r2SCAN with spin–orbit coupling gives bromopyromorphite (Pb$_{5}$(PO$_{4}$)$_{3}$Br) a hole-band spin splitting of 0.00 meV, a VB spin-splitting coefficient α of 0.00 eV Å, a CB spin splitting of 0.00 meV and a CB spin-splitting coefficient α of 0.00 eV Å.
DFT-HSE06 gives Cu1 La2 Si1 (#38) an average DOS within approximately ±0.2 eV of the Fermi level of 0.909 states/eV per atom and an avg. Fermi velocity v$_{F}$ of 2.461 10⁵ m/s.
DFT-r2SCAN gives spinel CdIn2O4 (Fd-3m) an average Cd Bader charge of 1.28 e, an average In Bader charge of 1.93 e and an average O Bader charge of -1.29 e.
DFT-r2SCAN predicts that Ir1 P1 Pt1 (#14) has an average atomic basin volume of iridium from Bader analysis of 16.8 Å³, an average atomic basin volume of platinum from Bader analysis of 17.3 Å³ and an average atomic basin volume of phosphorus from Bader analysis of 11.9 Å³.
DFT-HSE06 predicts that a random solid solution of Zr$_{0.938}$Co$_{0.062}$O$_{2}$ (#14) has a calculated energy gap of 2.5 eV.
r2SCAN with HSE06 band edges gives substitutional silicon on the gallium site (SiGa) in Ag2 Ga2 S3 Se1 (#5) a (0/+) level relative to the valence band maximum of 2.00 eV and a (0/+) level's depth below the conduction band minimum of 0.03 eV.
DFT-r2SCAN gives interstitial copper ($\mathrm{Cu_{i}}$) diffusion in C (#227) (diamond-cubic, neutral, unpaired electrons: 1) a migration barrier in all three dimensions of 0.24 eV.
DFT-r2SCAN gives LiCo4Mn5Al5P5N20 (I-4) a largest local moment of 3.71 μ_B, a magnetic polarization J of 0.34 T, an absolute spin polarisation at the Fermi level of 100 % and an energetic preference for ferromagnetism over the lowest-lying alternative ordering of -270 meV per magnetic atom.
r2SCAN+U gives Ce1 Na2 O4 Y1 (#10) an electric field gradient V$_{zz}$ at Y of 6.59 ×10²¹ V/m² and an EFG asymmetry parameter η at the Y site of 0.11.
DFT-r2SCAN gives Sc10Sn4N3 (I4/mmm) an average Sc Bader charge of 1.48 e, an average Sn Bader charge of -2.16 e and an average N Bader charge of -2.06 e.
DFT-r2SCAN gives Sc2Ir2Ga3Al (Cm) a ΔE$_{f}$ of -0.8 eV atom⁻¹.
DFT-r2SCAN predicts that C2 Ca1 Fe1 Mn1 (#119) (remark: metallic, and in good metals electrons carry most of the heat) has a B/G ratio of 2.13, a longitudinal sound velocity of 6.34 km/s, a transverse wave speed c$_{T}$ of 3.41 km/s, a mean acoustic wave velocity of 3.80 km/s, a Θ$_{D}$ of 494 K and a κ$_{L}$,min of 1.4 W m⁻¹ K⁻¹.